Simulation summary

## monoclinic Cd(HF)(AsF6)2 (No. 14), interstitial H
r²SCAN with HSE06 band edges results
zero phonon line (hole capture at charge -1): 4.49 eV
relaxation energy (hole capture at charge -1): 1.90 eV
mean phonon energy (hole capture at charge -1): 73 meV
classical barrier to nonradiative capture (hole capture at charge -1): 0.88 eV
emission peak if radiative (hole capture at charge -1): 2.58 eV
emission width at 300 K (hole capture at charge -1): 0.93 eV

## orthorhombic strontium magnesium bismuth antimonide Sr2MgBiSb (No. 36), missing Sb atom
r²SCAN+rVV10 with HSE06 band edges results
zero phonon line (electron capture at charge +2): 0.86 eV
relaxation energy (electron capture at charge +2): 0.26 eV
mean phonon energy (electron capture at charge +2): 16 meV
lower bound on the Huang Rhys factor (electron capture at charge +2): 16.3
classical barrier to nonradiative capture (electron capture at charge +2): 0.34 eV
emission peak if radiative (electron capture at charge +2): 0.60 eV

## rock-salt magnesium oxide, Mg-site Mn
DFT-HSE06 results
zero phonon line (electron capture at charge +1): 3.97 eV
relaxation energy (electron capture at charge +1): 1.82 eV
mean phonon energy (electron capture at charge +1): 76 meV
lower bound on the Huang Rhys factor (electron capture at charge +1): 24.1
classical barrier to nonradiative capture (electron capture at charge +1): 0.64 eV
emission peak if radiative (electron capture at charge +1): 2.15 eV

## monoclinic Mg2C3 (magnesium sesquicarbide) (No. 12), C-site P, 4i site at (0.2, 0, 0.24)
r²SCAN with HSE06 band edges results
remark: further charges may be stable
zero phonon line (hole capture at charge -1): 1.20 eV
relaxation energy (hole capture at charge -1): 0.66 eV
mean phonon energy (hole capture at charge -1): 66 meV
lower bound on the Huang Rhys factor (hole capture at charge -1): 10.0
classical barrier to nonradiative capture (hole capture at charge -1): 0.11 eV
emission peak if radiative (hole capture at charge -1): 0.55 eV

## clinopyroxene magnesium metagermanate (No. 15), interstitial O
r²SCAN with HSE06 band edges results
remark: further charges may be stable
zero phonon line (hole capture at charge -2): 2.70 eV
relaxation energy (hole capture at charge -2): 1.06 eV
mean phonon energy (hole capture at charge -2): 54 meV
lower bound on the Huang Rhys factor (hole capture at charge -2): 19.6
classical barrier to nonradiative capture (hole capture at charge -2): 0.64 eV
emission peak if radiative (hole capture at charge -2): 1.64 eV

## Sr3Ge2B6O16 (P-1), Li on Sr's site, site 1a at 0 0 0
r²SCAN with HSE06 band edges results
remark: further charges may be stable
zero phonon line (electron capture at charge 0): 4.67 eV
relaxation energy (electron capture at charge 0): 1.54 eV
mean phonon energy (electron capture at charge 0): 88 meV
classical barrier to nonradiative capture (electron capture at charge 0): 1.59 eV
emission peak if radiative (electron capture at charge 0): 3.13 eV
emission width at 300 K (electron capture at charge 0): 0.90 eV

## cubic Ge(SeO3)2 (No. 205), Ge-site Al
r²SCAN with HSE06 band edges results
zero phonon line (electron capture at charge 0): 3.79 eV
relaxation energy (electron capture at charge 0): 1.10 eV
mean phonon energy (electron capture at charge 0): 65 meV
lower bound on the Huang Rhys factor (electron capture at charge 0): 17.0
classical barrier to nonradiative capture (electron capture at charge 0): 1.63 eV
emission peak if radiative (electron capture at charge 0): 2.68 eV

## zinc aluminate spinel, missing O atom
DFT-HSE06 results
remark: further charges may be stable
zero phonon line (electron capture at charge +2): 3.09 eV
relaxation energy (electron capture at charge +2): 1.54 eV
mean phonon energy (electron capture at charge +2): 56 meV
lower bound on the Huang Rhys factor (electron capture at charge +2): 27.4
classical barrier to nonradiative capture (electron capture at charge +2): 0.39 eV
emission peak if radiative (electron capture at charge +2): 1.55 eV

## triclinic gold scandium oxide Au3ScO6 (No. 2), O-site N, 2i site at (0.32, 0.65, 0.67)
r²SCAN with HSE06 band edges results
zero phonon line (hole capture at charge -1): 2.05 eV
relaxation energy (hole capture at charge -1): 0.74 eV
mean phonon energy (hole capture at charge -1): 38 meV
lower bound on the Huang Rhys factor (hole capture at charge -1): 19.3
classical barrier to nonradiative capture (hole capture at charge -1): 0.57 eV
emission peak if radiative (hole capture at charge -1): 1.30 eV

## tetragonal Ga2SiS (No. 122), missing S atom
r²SCAN with HSE06 band edges results
remark: further charges may be stable
zero phonon line (hole capture at charge -2): 1.11 eV
relaxation energy (hole capture at charge -2): 0.22 eV
mean phonon energy (hole capture at charge -2): 16 meV
lower bound on the Huang Rhys factor (hole capture at charge -2): 13.8
classical barrier to nonradiative capture (hole capture at charge -2): 0.88 eV
emission peak if radiative (hole capture at charge -2): 0.89 eV

## Ba2CaAl2P4 (C2/m), V on Al's site
r²SCAN+rVV10 with HSE06 band edges results
zero phonon line (electron capture at charge +1): 0.65 eV
relaxation energy (electron capture at charge +1): 0.28 eV
mean phonon energy (electron capture at charge +1): 37 meV
lower bound on the Huang Rhys factor (electron capture at charge +1): 7.6
classical barrier to nonradiative capture (electron capture at charge +1): 0.13 eV
emission peak if radiative (electron capture at charge +1): 0.38 eV

## cubic barium gallium niobium oxide Ba2GaNbO6 (No. 225), Nb-site vanadium
r²SCAN with HSE06 band edges results
remark: further charges may be stable
zero phonon line (hole capture at charge -1): 2.91 eV
relaxation energy (hole capture at charge -1): 0.82 eV
mean phonon energy (hole capture at charge -1): 71 meV
lower bound on the Huang Rhys factor (hole capture at charge -1): 11.5
classical barrier to nonradiative capture (hole capture at charge -1): 1.33 eV
emission peak if radiative (hole capture at charge -1): 2.09 eV

## Cu2MgSiTeSe3 (Cm), Dy on Cu's site
r²SCAN with HSE06 band edges results
remark: further charges may be stable
zero phonon line (hole capture at charge 0): 1.13 eV
relaxation energy (hole capture at charge 0): 0.50 eV
mean phonon energy (hole capture at charge 0): 19 meV
lower bound on the Huang Rhys factor (hole capture at charge 0): 26.1
classical barrier to nonradiative capture (hole capture at charge 0): 0.20 eV
emission peak if radiative (hole capture at charge 0): 0.63 eV

## Sr2ScGaO5 (Ima2), Li on Sr's site
r²SCAN with HSE06 band edges results
remark: further charges may be stable
zero phonon line (electron capture at charge 0): 3.65 eV
relaxation energy (electron capture at charge 0): 1.15 eV
mean phonon energy (electron capture at charge 0): 57 meV
lower bound on the Huang Rhys factor (electron capture at charge 0): 20.2
classical barrier to nonradiative capture (electron capture at charge 0): 1.35 eV
emission peak if radiative (electron capture at charge 0): 2.50 eV

## triclinic SrSi7P10 (No. 1), Sr-site Li
r²SCAN with HSE06 band edges results
zero phonon line (electron capture at charge 0): 0.88 eV
relaxation energy (electron capture at charge 0): 0.33 eV
mean phonon energy (electron capture at charge 0): 36 meV
classical barrier to nonradiative capture (electron capture at charge 0): 0.22 eV
emission peak if radiative (electron capture at charge 0): 0.54 eV
emission width at 300 K (electron capture at charge 0): 0.33 eV

## orthorhombic SrBiO2Br (No. 63), O-site F
r²SCAN with HSE06 band edges results
remark: further charges may be stable
zero phonon line (hole capture at charge 0): 3.03 eV
relaxation energy (hole capture at charge 0): 1.24 eV
mean phonon energy (hole capture at charge 0): 40 meV
lower bound on the Huang Rhys factor (hole capture at charge 0): 30.9
classical barrier to nonradiative capture (hole capture at charge 0): 0.65 eV
emission peak if radiative (hole capture at charge 0): 1.79 eV

## tetragonal barium samarium platinum oxide BaSm2PtO5 (No. 127), interstitial O
r²SCAN with HSE06 band edges results
remark: further charges may be stable
zero phonon line (electron capture at charge 0): 2.40 eV
relaxation energy (electron capture at charge 0): 0.86 eV
mean phonon energy (electron capture at charge 0): 64 meV
lower bound on the Huang Rhys factor (electron capture at charge 0): 13.3
classical barrier to nonradiative capture (electron capture at charge 0): 0.69 eV
emission peak if radiative (electron capture at charge 0): 1.54 eV

## monoclinic mercury zinc telluride HgZn2Te3 (No. 9), Te on the Hg site
r²SCAN+rVV10 with HSE06 band edges results
zero phonon line (electron capture at charge +1): 1.04 eV
relaxation energy (electron capture at charge +1): 0.34 eV
mean phonon energy (electron capture at charge +1): 15 meV
lower bound on the Huang Rhys factor (electron capture at charge +1): 23.0
classical barrier to nonradiative capture (electron capture at charge +1): 0.35 eV
emission peak if radiative (electron capture at charge +1): 0.70 eV

## orthorhombic strontium arsenide Sr3As4 (No. 43), As-site Si, Wyckoff position 16b at (0.09, 0.5, 0.0)
r²SCAN+rVV10 with HSE06 band edges results
zero phonon line (hole capture at charge -1): 0.62 eV
relaxation energy (hole capture at charge -1): 0.21 eV
mean phonon energy (hole capture at charge -1): 23 meV
lower bound on the Huang Rhys factor (hole capture at charge -1): 9.4
classical barrier to nonradiative capture (hole capture at charge -1): 0.20 eV
emission peak if radiative (hole capture at charge -1): 0.41 eV

## rhombohedral TlBiTe2 (thallium bismuth telluride) (No. 166), missing Te atom
r²SCAN+rVV10 with HSE06 band edges results
remark: further charges may be stable
zero phonon line (electron capture at charge +1): 0.35 eV
relaxation energy (electron capture at charge +1): 0.28 eV
mean phonon energy (electron capture at charge +1): 8 meV
lower bound on the Huang Rhys factor (electron capture at charge +1): 34.7
classical barrier to nonradiative capture (electron capture at charge +1): 0.00 eV

## zinc-blende aluminum antimonide, Al-site Ti
DFT-HSE06 results
zero phonon line (hole capture at charge -1): 1.01 eV
relaxation energy (hole capture at charge -1): 0.09 eV
emission peak if radiative (hole capture at charge -1): 0.92 eV
emission width at 300 K (hole capture at charge -1): 0.16 eV

## monoclinic calcium titanium oxide Ca2Ti3O8 (No. 12), O-site N, 4i site at (0.1, 0, 0.41)
r²SCAN with HSE06 band edges results
remark: further charges may be stable
zero phonon line (electron capture at charge 0): 2.89 eV
relaxation energy (electron capture at charge 0): 1.26 eV
mean phonon energy (electron capture at charge 0): 66 meV
lower bound on the Huang Rhys factor (electron capture at charge 0): 19.0
classical barrier to nonradiative capture (electron capture at charge 0): 0.53 eV
emission peak if radiative (electron capture at charge 0): 1.63 eV

## monoclinic CdSnSbP (No. 9), missing Cd atom
r²SCAN+rVV10 with HSE06 band edges results
remark: further charges may be stable
zero phonon line (hole capture at charge -1): 0.33 eV
relaxation energy (hole capture at charge -1): 0.16 eV

## monoclinic Ca2ScSbO6 (No. 14), missing Sc atom
r²SCAN with HSE06 band edges results
remark: further charges may be stable
zero phonon line (electron capture at charge -2): 3.84 eV
relaxation energy (electron capture at charge -2): 1.33 eV
mean phonon energy (electron capture at charge -2): 54 meV
lower bound on the Huang Rhys factor (electron capture at charge -2): 24.4
classical barrier to nonradiative capture (electron capture at charge -2): 1.19 eV
emission peak if radiative (electron capture at charge -2): 2.51 eV